CrTiO3 (R3c) by r²SCAN+rVV10 -> calculated density 4.96 g cm⁻³, energy relative to competing phases 28 meV atom⁻¹, E_coh per atom 6.28 eV per atom, DOS(E_F) 0.11 per eV per atom